DFT results

compound	symmetry	functional	result
SrLa2O4	Fd-3m	r2SCAN	root-mean-square displacement of Sr along one axis at 298 K 0.090 Å; root-mean-square displacement of La along one axis at 298 K 0.081 Å; root-mean-square displacement of O along one axis at 298 K 0.096 Å
Mg2GeS4	Pnma	r2SCAN	root-mean-square displacement of Mg along one axis at 298 K 0.106 Å; root-mean-square displacement of Ge along one axis at 298 K 0.085 Å; root-mean-square displacement of S along one axis at 298 K 0.093 Å
NASICON-type AgHf2P3O12	-	r2SCAN	root-mean-square displacement of Ag along one axis at 298 K 0.327 Å; root-mean-square displacement of Hf along one axis at 298 K 0.069 Å; root-mean-square displacement of P along one axis at 298 K 0.074 Å; root-mean-square displacement of O along one axis at 298 K 0.114 Å
potassium fluorotitanate	P-3m1	r2SCAN	root-mean-square displacement of K along one axis at 298 K 0.139 Å; root-mean-square displacement of Ti along one axis at 298 K 0.105 Å; root-mean-square displacement of F along one axis at 298 K 0.148 Å
CoMo4Zr9	P6_3/mmc	r2SCAN	root-mean-square displacement of Zr along one axis at 298 K 0.081 Å; root-mean-square displacement of Mo along one axis at 298 K 0.072 Å; root-mean-square displacement of Co along one axis at 298 K 0.087 Å
ordered Rb1.5Na0.5ThS3	C2/m	r2SCAN+rVV10	root-mean-square displacement of Rb along one axis at 298 K 0.133 Å; root-mean-square displacement of Na along one axis at 298 K 0.148 Å; root-mean-square displacement of Th along one axis at 298 K 0.089 Å; root-mean-square displacement of S along one axis at 298 K 0.108 Å
erbium selenite	P-1	r2SCAN	root-mean-square displacement of Er along one axis at 298 K 0.083 Å; root-mean-square displacement of Se along one axis at 298 K 0.089 Å; root-mean-square displacement of O along one axis at 298 K 0.116 Å
β-molybdenum digermanide	-	r2SCAN	root-mean-square displacement of Mo along one axis at 298 K 0.052 Å; root-mean-square displacement of Ge along one axis at 298 K 0.063 Å
BiTeO4	C2	r2SCAN	root-mean-square displacement of Bi along one axis at 298 K 0.088 Å; root-mean-square displacement of Te along one axis at 298 K 0.080 Å; root-mean-square displacement of O along one axis at 298 K 0.096 Å
cuprite copper(I) oxide	-	r2SCAN	root-mean-square displacement of Cu along one axis at 298 K 0.157 Å; root-mean-square displacement of O along one axis at 298 K 0.151 Å
Er2(C2O4)(HPO3)2·4H2O	P-1	r2SCAN	root-mean-square displacement of Er along one axis at 298 K 0.079 Å; root-mean-square displacement of H along one axis at 298 K 0.191 Å; root-mean-square displacement of C along one axis at 298 K 0.102 Å; root-mean-square displacement of P along one axis at 298 K 0.086 Å; root-mean-square displacement of O along one axis at 298 K 0.131 Å
LiSr3SbO6	R-3c	r2SCAN	root-mean-square displacement of Li along one axis at 298 K 0.182 Å; root-mean-square displacement of Sr along one axis at 298 K 0.078 Å; root-mean-square displacement of Sb along one axis at 298 K 0.059 Å; root-mean-square displacement of O along one axis at 298 K 0.097 Å